Task: estimate the r2SCAN+rVV10 result for monoclinic LuNbO₄ (010) on tetragonal HfO₂ (001).
Answer: work of separation 2.98 J m⁻², smallest cross-interface atomic separation 2.29 Å and interface dipole Δ -0.311 eV

Task: estimate the r2SCAN+rVV10 result for amorphous SiPBOx (Si:P:B = 69:16:15) (remark: a learned potential made the glass; the cells have voids; this method failed its lab check; its conductivities tend to be low).
Answer: Allen-Feldman thermal conductivity at 100 K 0.396 W m⁻¹ K⁻¹, Allen-Feldman thermal conductivity at 150 K 0.546 W m⁻¹ K⁻¹, Allen-Feldman thermal conductivity at 200 K 0.653 W m⁻¹ K⁻¹, Allen-Feldman thermal conductivity at 250 K 0.732 W m⁻¹ K⁻¹, Allen-Feldman thermal conductivity at 400 K 0.875 W m⁻¹ K⁻¹ and Allen-Feldman thermal conductivity at 500 K 0.929 W m⁻¹ K⁻¹

Task: estimate the r²SCAN result for LiAlTe2 (I-42d).
Answer: lattice thermal conductivity along the a axis at 300 K from the Boltzmann transport equation with r2SCAN 6.45 W m⁻¹ K⁻¹, BTE-calculated b-direction phonon thermal conductivity κ_ph at 300 K in r2SCAN 6.45 W m⁻¹ K⁻¹, c-axis lattice thermal conductivity at 300 K from the Boltzmann transport equation with r2SCAN 8.63 W m⁻¹ K⁻¹, MFP below which phonons contribute 50% of κ_lat at 300 K (r²SCAN, BTE) 117.9 nm, isotope-pure κ_ph at T = 300 K, averaged over directions (BTE, r2SCAN) 7.49 W m⁻¹ K⁻¹ and 4-phonon to total scattering rate ratio for heat-carrying modes (phonon BTE, r2SCAN, 300 K) 14.1 %

Q: What does HSE06 give for an Al–F defect pair (Al_Zr–F_O) in monoclinic zirconia (remark: shallow levels aren't counted)?
A: The highest stable charge state q_max is 1 e and the most negative thermodynamically stable charge state is 0 e.

Q: What does r²SCAN give for Li3ZnGa (P21/m)?
A: The spectral width of the indefinite-permittivity range is 0.00 eV and the average interband dielectric loss factor ε″ over the 800–2500 nm band is 23.

Q: What does r²SCAN give for Cu2ZnO4 (I41/amd) (at 600 K)?
A: The median speed of heat-carrying phonons along the lowest-κ direction is 1.8 km s⁻¹ and the τ_median of heat carriers along the axis of smallest κ is 25 ps.

Task: estimate the r2SCAN+rVV10 result for Cd₃In₂F₈ (cadmium indium fluoride) (C2/m).
Answer: hole DOS mass m_dh 3.0 m_0, N_v at 300 K 1.3e+20 cm⁻³ and E(VB) − E(VB−1) 0.67 eV

Q: What does r2SCAN+rVV10 give for GeSb₄S₇ (P2₁/m)?
A: The single-crystal elastic constant C46 is -2.7 GPa.